First-principles data

| Formula | Symmetry | Functional | Result |
|---|---|---|---|
| H₂BAsO₅ | P1, no. 1 | r²SCAN+rVV10 | cell volume (Z = 1) 94.14 Å³ |
| Co₃PdSi₄ | R3, no. 146 | DFT-PBEsol | cell volume (hexagonal axes, 24 atoms) 272.8 Å³ |
| ScCoSi | Pnma, no. 62 | DFT-PBEsol | cell volume (12 atoms) 169.8 Å³ |
| Y₃Au₂Cd₃ | P6̄2m, no. 189 | DFT-r2SCAN | cell volume (8 atoms) 192.1 Å³ |